First-principles data

indium oxide bromide (Pmmn, no. 59) by vdW-DF3-opt2 => E_exfol 13.9 meV/Å²